- TaRu3Ge2 (space group P4/mmm): r2SCAN+SOC cell volume V (6 atoms) 85.69 Å³, volume per atom 14.28 Å³
- Sc-Rh-Sn-Al compound ScRhSnAl4 (space group P4/mmm, tetragonal): MS0 cell volume V (7 atoms) 125.4 Å³
- LiMn3O6 (space group Cm): DFT-r2SCAN cell volume V 190.0 Å³, number of atoms in the cell 20
- Nb-V-Mn compound Nb2VMn (space group Fm-3m, cubic): MACE-MPA-0 (machine-learned potential) cell volume V 242.1 Å³, number of atoms in the cell 16
- HfTiGe2 (space group P21/m): PBEsol+D3(BJ) cell volume V (8 atoms) 129.6 Å³
- potassium rubidium lead chloride (KRb2Pb2Cl8) (space group P-1, triclinic): MACE-MPA-0 (machine-learned potential) (remark: doubtful) cell volume V (Z = 1) 632.0 Å³, volume per atom 48.61 Å³
- Bi3SbO8 (space group P-1, triclinic): DFT-HSE06 cell volume V (Z = 1) 166.8 Å³
- nickel zinc oxide (Ni4ZnO5) (space group Immm, orthorhombic): DFT-r2SCAN (remark: not the ground state) cell volume V (20 atoms) 185.5 Å³
- Sr-Au-In compound SrAuIn (space group Pnma, orthorhombic): DFT-PBEsol cell volume V (Z = 4) 306.0 Å³, volume per atom 25.50 Å³
- PrMoN2 (space group Pnma): DFT-r2SCAN cell volume V 215.7 Å³, number of atoms in the cell 16
- CuBiO3 (space group R-3c): WC cell volume V (hexagonal axes) 398.3 Å³, number of atoms in the cell 30
- calcium antimonide (CaSb2) (space group P21/m, monoclinic): r2SCAN+rVV10 cell volume V 172.2 Å³, number of atoms in the cell 6
- cadmium mercury sulfide (Cd3HgS4) (space group P-4m2, tetragonal): DFT-PBEsol cell volume V 199.8 Å³, number of atoms in the cell 8
- scandium bismuth oxide (Sc2BiO2) (space group I4/mmm, tetragonal): DFT-r2SCAN cell volume V 171.1 Å³, number of formula units Z 2
- lithium cerium iodide (Li2CeI6) (space group P-31m, trigonal): r2SCAN+rVV10 cell volume V 323.7 Å³, number of formula units Z 1
- Li3CuFe2O6 (space group C2/m): r2SCAN+U cell volume V (24 atoms) 214.8 Å³